DFT results

Rb₂AuHCl₆ (space group I4/mmm, No. 139) by r²SCAN+rVV10 → energy above the convex hull 6 meV/atom, cohesion energy 2.87 eV/atom, crystallographic density D_x 3.74 g/cc, heat of formation with spin-orbit effects included -1.311 eV/atom
ScAlO₃(001) deposited on BaMg₂P₂(101̄1) by r²SCAN+rVV10 → work per unit area to separate the interface into two free surfaces 0.99 J/m2, minimum distance across the interface d_min 1.99 Å, interface dipole potential 0.61 eV
Ti₄NiBi₂ (space group I4/mcm, No. 140) by r2SCAN → crystallographic density D_x 8.16 g/cc
Pd5In2Ga (space group Pbam) by r2SCAN → interband contribution to ε_2 at 3 eV 9.0, interband contribution to ε_2 at 5 eV 6.4
MgGa2Te3Se (space group P1) by r²SCAN+rVV10 and r²SCAN (remark: signs depend on the cell's orientation) → piezo constant e31 -0.01 C/m², piezo constant e32 -0.02 C/m², piezo constant e33 -0.01 C/m², piezo constant e34 0.03 C/m², piezo constant e35 0.02 C/m², piezo constant e36 -0.12 C/m²
YAgTe2 (space group P-421m), (100) surface by r2SCAN → r2SCAN molecular adsorption energy of H₂ -0.19 eV
Fe₃Pd₁₂Zn (space group P4/mmm, No. 123) by r2SCAN → mean Bader charge on iron atoms 0.85 e, mean Bader charge on palladium atoms -0.26 e, mean Bader charge on zinc atoms 0.55 e
Sr₂Cu₄BiAs₃ (space group P4̄m2, No. 115) by r2SCAN → mean Sr Bader volume 18.6 Å3, mean Cu Bader volume 15.5 Å3, mean Bi Bader volume 27.0 Å3, mean As Bader volume 24.8 Å3
RbCuTe (space group P6̄m2, No. 187) by r²SCAN+rVV10 shifted to the HSE06 gap → calculated onset–gap separation (E_onset − E_gap) 0.13 eV, photovoltaic efficiency limit of a 0.5 μm film from direct optical transitions 26.4 %
RaTi(AsO₄)₂ (space group C2/m, No. 12) by HSE06 → calculated smallest direct gap 4.43 eV, calculated electronic band gap E_g with SOC included 4.41 eV, calculated smallest same-k valence-to-conduction gap with SOC 4.43 eV
Fe₇Al₄Ge₆ (space group Im3̄m, No. 229) by LDA (remark: doubtful) → DOS near E_F (about ±0.4 eV) 0.585 states/eV per atom, near-E_F spin polarization -64.61 %, highest spin moment of any atom 1.728 Bohr magnetons
Ca₂Zr₃O₈ (space group C2/m, No. 12), N at the O position (N_O), 4i, frac. coords. 0.1 0 0.41, growth conditions minimizing the defect's E_form by r²SCAN with HSE06 band edges → formation energy with the Fermi level at midgap 1.56 eV
beta-bismuth tetratitanate, Ge at the Bi position (Ge_Bi), sublattice concentration 1/6 by HSE06 → calculated largest energy gap near the Fermi level 2.167 eV, calculated energy of the lowest unoccupied state relative to the highest occupied state 2.167 eV, total magnetic moment per cell 1 Bohr magnetons, highest spin moment of any atom 0.168 Bohr magnetons [expt.: undoped Bi2Ti4O11 (monoclinic, C2/c): optical gap 3.24 eV (powder, UV-Vis diffuse reflectance)]
YFe (space group P63/mmc) by r²SCAN+rVV10 → compression modulus 60 GPa
beta-Ga2O3 (space group C2/m), S on O's site next to S on O's site by HSE06 (remark: shallow levels aren't counted) → lowest stable net charge 0 e
Li₂Fe₃SbO₈ (space group P6₃mc, No. 186) by r²SCAN+U → energy above the convex hull 16 meV/atom, crystallographic density D_x 4.87 g/cc, heat of formation with spin-orbit effects included -1.849 eV/atom
β-gallia-type Al₂O₃(100) with a Ta(110) overlayer by r²SCAN+rVV10 with HSE06 band edges → Schottky barrier height for electrons 2.12 eV
Cs₂Se₂ (space group Pbam, No. 55) by r²SCAN+rVV10 → energy spacing of the two uppermost valence bands 0.00 eV
La₂SeSF₂ (space group P4mm, No. 99), superlattice with 1/1 periodicity by HSE06 → calculated VBM–CBM gap 2.14 eV
RbNaZnS₂ (space group C2/c, No. 15), Cu at the Zn position (Cu_Zn), sublattice concentration 1/6 by LDA → total magnetic moment per cell 1 Bohr magnetons, highest spin moment of any atom 0.347 Bohr magnetons
lithium azide (space group C2/m, No. 12), O at the N position (O_N), Wyckoff site 4i, x = 0.38, y = 0, z = 0.26 by DD-RSH-CAM → charge-state transition level (+/0) referenced to the VBM 2.84 eV, charge-state transition level (+/0) under the CBM 4.19 eV, charge-state transition level (0/-) referenced to the VBM 3.47 eV, charge-state transition level (0/-) under the CBM 3.56 eV, charge-state transition level (-/2-) referenced to the VBM 5.67 eV, charge-state transition level (-/2-) under the CBM 1.36 eV
RbSn3As3 (space group Pnma) by HSE06 → calculated smallest direct gap 1.18 eV, calculated electronic band gap E_g with SOC included 0.98 eV
indium gallium zinc oxide (space group P2/m, No. 10), N-vacancy pair (N_O–Vac_In), chemically ordered alloy by HSE06 (remark: shallow levels aren't counted) → lowest stable net charge -3 e
MgCd₄Se₄S (space group P1, No. 1) by PET-OMAD-S+D3(BJ) (machine-learned potential) → arithmetic mean of the Voigt and Reuss shear moduli 13.34 GPa, E_Hill 37.08 GPa, Γ-point frequency of the computational cell's topmost phonon branch 346.1 cm^-1, enthalpy of mixing ΔH_mix from the I4̄ end members MgCd₄S₅ and MgCd₄Se₅ 0.017 meV/atom, ν_VRH 0.389, longitudinal acoustic velocity (polycrystalline average) 3.754 km/s